When Sr6ZrO8 in Fm-3m is calculated with diffusion Monte Carlo on cohesion (with LDA's fixed nodes), the cohesive energy by diffusion Monte Carlo is 5.70 eV per atom.